DFT-HSE06 gives a fluorine–silicon defect pair (F$_{i}$–Si$_{Hf}$) in monoclinic hafnium(IV) oxide (space group P2$_{1}$/c) (remark: some electrons of Si_Hf–F_i(-3) may be the host's own; Si_Hf–F_i can rearrange into a lower defect) a μ$_{spin}$(q = -3) of 0 Bohr magnetons.

DFT-HSE06 predicts that a fluorine–magnesium defect pair (F$_{i}$–Mg$_{In}$) in bixbyite diindium trioxide (space group Ia$\bar{3}$) (remark: Mg_In–F_i can rearrange into a lower defect) has a μ$_{spin}$(q = -1) of 1 Bohr magnetons and a μ$_{spin}$(q = -2) of 0 Bohr magnetons.

DFT-HSE06 predicts that a silicon–sulfur defect pair (SiIn–SP) in indium monophosphide has a μ$_{spin}$(q = +2) of 0 Bohr magnetons and a μ$_{spin}$(q = +1) of 1 Bohr magnetons.

DFT-HSE06 predicts that an oxygen–fluorine defect pair (ON–FO) in sinoite (disilicon dinitride oxide) has a μ$_{spin}$(q = +2) of 0 Bohr magnetons, a μ$_{spin}$(q = 0) of 0 Bohr magnetons and a μ$_{spin}$(q = -2) of 0 Bohr magnetons.

DFT-HSE06 gives a nitrogen–carbon defect pair (NO–CAl) in α-aluminum(III) oxide (space group R$\bar{3}$c) a μ$_{spin}$(q = 0) of 0 Bohr magnetons, a μ$_{spin}$(q = -2) of 0 Bohr magnetons and a μ$_{spin}$(q = -3) of 1 Bohr magnetons.

DFT-HSE06 predicts that a germanium–aluminum defect pair (GeC–AlC) in diamond (carbon) has a μ$_{spin}$(q = +1) of 0 Bohr magnetons, a μ$_{spin}$(q = 0) of 1 Bohr magnetons and a μ$_{spin}$(q = -1) of 0 Bohr magnetons.

DFT-HSE06 predicts that interstitial H next to interstitial H in rutile SnO2 (space group P42/mnm) has a μ$_{spin}$(q = +2) of 0 Bohr magnetons.

DFT-HSE06 gives F on O's site next to Hf on Ge's site in α-quartz GeO2 (space group P3121) (remark: F_O–Hf_Ge(-1) has rearranged away from the named sites) a μ$_{spin}$(q = -1) of 0 Bohr magnetons.

DFT-HSE06 predicts that a missing silicon atom complexed with a substitutional vanadium impurity at the silicon site in 4H-carborundum (remark: V_Si–v_Si can rearrange into a lower defect; another spin is within 0.1 eV) has a μ$_{spin}$(q = -1) of 2 Bohr magnetons, a μ$_{spin}$(q = -2) of 1 Bohr magnetons and a μ$_{spin}$(q = -3) of 0 Bohr magnetons.

DFT-HSE06 gives a missing indium atom (VIn) in indium gallium zinc oxide (space group P2/m) (compositionally ordered alloy) (remark: the host may rearrange around v_In(0)) a μ$_{spin}$(q = 0) of 1 Bohr magnetons.

DFT-HSE06 predicts that a vacancy–chlorine defect pair (VS–ClS) in cubic zinc monosulfide has a μ$_{spin}$(q = +3) of 0 Bohr magnetons and a μ$_{spin}$(q = +1) of 0 Bohr magnetons.